DFT results

[r²SCAN] Na4HgP2 (R-3m): unit cell volume (hexagonal axes) = 546.0 Å³, number of formula units Z = 3, volume per atom = 26.00 Å³